Computed values

Compound  Space group  Functional  Result
C18H12CuN2O2  P21/c  r²SCAN+rVV10  effective density of valence states at 300 K 4.4e+20 per cm³; distance to the next valence band of its spin 0.00 eV; distance to the valence top of the other spin 0.05 eV
C$_8$H$_{12}$CuN$_6$O$_6$  P$\bar{1}$  r²SCAN+rVV10  effective density of valence states at 300 K 1.1e+21 per cm³; distance to the next valence band of its spin 0.81 eV; distance to the valence top of the other spin 0.35 eV
SrMnPuO$_6$  P$\bar{3}$1c  r²SCAN  effective density of valence states at 300 K 1.3e+21 per cm³; distance to the next valence band of its spin 0.00 eV; distance to the valence top of the other spin 0.92 eV
C$_{14}$H$_{14}$CuN$_4$O$_8$  P$\bar{1}$  r²SCAN+rVV10  effective density of valence states at 300 K 4.1e+20 per cm³; distance to the next valence band of its spin 0.79 eV; distance to the valence top of the other spin 0.77 eV
CeNiPuO$_6$  P$\bar{3}$1c  r²SCAN+U  effective density of valence states at 300 K 1.4e+21 per cm³; distance to the next valence band of its spin 0.00 eV; distance to the valence top of the other spin 0.86 eV
C$_{16}$H$_{14}$CoN$_8$  P2$_1$/c  r²SCAN+rVV10  effective density of valence states at 300 K 3.3e+20 per cm³; distance to the next valence band of its spin 0.00 eV; distance to the valence top of the other spin 0.51 eV
Ca$_6$AlCr$_3$Si$_6$O$_{24}$  C2/c  r²SCAN+U  effective density of valence states at 300 K 4.9e+20 per cm³; distance to the next valence band of its spin 0.00 eV; distance to the valence top of the other spin 0.05 eV
Fe5Si3O12  Cc  r²SCAN+U  effective density of valence states at 300 K 1.4e+21 per cm³; distance to the next valence band of its spin 0.01 eV; distance to the valence top of the other spin 0.05 eV
AcNiReO6  P312  r²SCAN+U  effective density of valence states at 300 K 2e+20 per cm³; distance to the next valence band of its spin 0.00 eV; distance to the valence top of the other spin 0.44 eV
RbGdMo$_2$O$_8$  P$\bar{3}$m1  r²SCAN  effective density of valence states at 300 K 1.2e+21 per cm³; distance to the next valence band of its spin 0.00 eV; distance to the valence top of the other spin 0.00 eV
RbSrVBr6  P-31c  r²SCAN+U+rVV10  effective density of valence states at 300 K 6.6e+20 per cm³; distance to the next valence band of its spin 0.00 eV; distance to the valence top of the other spin 0.43 eV
NaLi$_2$TiCl$_6$  P1  r²SCAN+U  effective density of valence states at 300 K 2.5e+20 per cm³; distance to the next valence band of its spin 1.62 eV; distance to the valence top of the other spin 1.71 eV
Li7CmO6  P1  r²SCAN  effective density of valence states at 300 K 9.6e+19 per cm³; distance to the next valence band of its spin 0.70 eV; distance to the valence top of the other spin 1.07 eV
Na$_4$FeAl$_3$O$_8$  P1  r²SCAN+U  effective density of valence states at 300 K 1.1e+21 per cm³; distance to the next valence band of its spin 0.01 eV; distance to the valence top of the other spin 0.38 eV
KNa$_2$TiCl$_6$  P1  r²SCAN+U+rVV10  effective density of valence states at 300 K 4.3e+20 per cm³; distance to the next valence band of its spin 1.67 eV; distance to the valence top of the other spin 1.75 eV
MnNpCl$_5$  C2/c  r²SCAN+U+rVV10  effective density of valence states at 300 K 4.2e+20 per cm³; distance to the next valence band of its spin 0.05 eV; distance to the valence top of the other spin 2.19 eV
AgCuSbO$_4$  Imma  r²SCAN  effective density of valence states at 300 K 8.4e+20 per cm³; distance to the next valence band of its spin 0.00 eV; distance to the valence top of the other spin 0.00 eV
MgMn$_6$Nb$_4$O$_{18}$  P3  r²SCAN+U  effective density of valence states at 300 K 5e+20 per cm³; distance to the next valence band of its spin 0.27 eV; distance to the valence top of the other spin 0.11 eV
K(O$_2$)$_4$  P1  r²SCAN  effective density of valence states at 300 K 7.4e+20 per cm³; distance to the next valence band of its spin 2.59 eV; distance to the valence top of the other spin 1.10 eV
RbCoRuF6  P-1  r²SCAN+U  effective density of valence states at 300 K 3.4e+20 per cm³; distance to the next valence band of its spin 0.24 eV; distance to the valence top of the other spin 0.39 eV
NbSBr  F$\bar{4}$3m  r²SCAN  effective density of valence states at 300 K 8.5e+20 per cm³; distance to the next valence band of its spin 0.03 eV; distance to the valence top of the other spin 0.36 eV
NaTiP$_2$O$_7$  P2$_1$/c  r²SCAN+U  effective density of valence states at 300 K 8.5e+20 per cm³; distance to the next valence band of its spin 0.00 eV; distance to the valence top of the other spin 2.64 eV
Cr$_7$TiO$_{12}$  P1  r²SCAN+U  effective density of valence states at 300 K 1.1e+21 per cm³; distance to the next valence band of its spin 1.75 eV; distance to the valence top of the other spin 1.72 eV
SrCeBr$_6$  C2/m  r²SCAN+rVV10  effective density of valence states at 300 K 2.6e+20 per cm³; distance to the next valence band 0.01 eV
Na$_4$SbO$_5$  I4  r²SCAN  effective density of valence states at 300 K 2e+20 per cm³; distance to the next valence band of its spin 0.00 eV; distance to the valence top of the other spin 0.19 eV
Mn$_3$Cr$_3$W$_2$O$_{16}$  P1  r²SCAN+U  effective density of valence states at 300 K 8e+19 per cm³; distance to the next valence band of its spin 0.36 eV; distance to the valence top of the other spin 1.64 eV
MgCo$_4$(P$_2$O$_7$)$_4$  P1  r²SCAN+U  effective density of valence states at 300 K 1.9e+20 per cm³; distance to the next valence band of its spin 0.06 eV; distance to the valence top of the other spin 0.07 eV
CaPa$_2$MoO$_8$  Cmmm  r²SCAN  effective density of valence states at 300 K 1.3e+20 per cm³; distance to the next valence band of its spin 0.07 eV; distance to the valence top of the other spin 2.33 eV
PuHCl$_5$  C2/c  r²SCAN+rVV10  effective density of valence states at 300 K 2e+20 per cm³; distance to the next valence band of its spin 0.00 eV; distance to the valence top of the other spin 0.76 eV
La$_2$FePdO$_6$  C2/m  r²SCAN+U  effective density of valence states at 300 K 3.4e+19 per cm³; distance to the next valence band of its spin 1.12 eV; distance to the valence top of the other spin 0.87 eV